DFT results

Within r2SCAN, Y3CdN in #221 is found to have a cell volume of 112.2 Å³, a number of formula units Z of 1 and a volume per atom of 22.45 Å³.

Zr3VC4 in #65 was studied in PET-OMAD-S (machine-learned potential), where its cell volume (Z = 2) equals 186.6 Å³.

Within LDA, Sr2NiZnN in #123 is found to have a cell volume (5 atoms) of 97.86 Å³.

Within PBE+U, CsPtFeF5 in Imma is found to have a cell volume (Z = 4) of 574.1 Å³ and a volume per atom of 17.94 Å³.

Within r2SCAN, ZrCu2Ge2 in #139 is found to have a cell volume (10 atoms) of 154.1 Å³.

Within revPBE+D3, L12 FeNi3 is found to have a cell volume (4 atoms) of 42.68 Å³.

W2Re3C in #187 was studied in r2SCAN, where its cell volume equals 81.48 Å³ and its number of atoms in the cell equals 6.

Zn3SSe2 in #36 was studied in PET-OMAD-S+D3(BJ) (machine-learned potential), where its cell volume (Z = 4) equals 494.5 Å³.

Within PBEsol, Mg3HfZr5 in #8 is found to have a cell volume of 406.3 Å³, a number of atoms in the cell of 18 and a volume per atom of 22.57 Å³.

Sc2AuGa3 in #156 was studied in PBEsol, where its cell volume equals 107.0 Å³, its number of atoms in the cell equals 6 and its volume per atom equals 17.84 Å³.

Sr3Pb3Nb4S16 in #12 was studied in PET-OMAD-S (machine-learned potential), where its cell volume (Z = 2) equals 1371 Å³.

Mg2ZnSb2 in #72 was studied in r2SCAN, where its cell volume equals 478.8 Å³ and its number of atoms in the cell equals 20.

zinc-blende InSb in F-43m was studied in PBE0, where its cell volume equals 279.4 Å³, its number of formula units Z equals 4 and its volume per atom equals 34.93 Å³.

Bi2MgO4 in #12 was studied in r2SCAN, where its cell volume (Z = 2) equals 210.3 Å³.

pyrochlore-type La2Zr2O7 was studied in r2SCAN, at 300 K with vibrations, where its cell volume equals 1280 Å³ and its number of formula units Z equals 8.

Within PET-OMat-S (machine-learned potential), HfTe in #109 is found to have a cell volume of 189.0 Å³ and a number of formula units Z of 4.

Within HSE06, YAgS2 in #19 is found to have a cell volume of 356.9 Å³ and a number of formula units Z of 4.

Within LDA, B2 NiMn is found to have a cell volume (2 atoms) of 22.61 Å³.

Within PBE, Cu2CoSn in #63 is found to have a cell volume (Z = 4) of 220.8 Å³.

tetragonal CuRh2O4 was studied in HSE06, where its cell volume equals 300.7 Å³ and its number of formula units Z equals 4.

Within AM05, Ni4AgAl5 in #123 is found to have a cell volume of 125.4 Å³ and a number of atoms in the cell of 10.

rocksalt YTe was studied in r2SCAN, where its cell volume equals 234.3 Å³, its number of formula units Z equals 4 and its volume per atom equals 29.29 Å³.

Within HSE06, Ni2CuAl4 in #139 is found to have a cell volume of 188.9 Å³ and a number of atoms in the cell of 14.

Sr2PdAuN in #123 was studied in r2SCAN, where its cell volume (Z = 1) equals 110.9 Å³.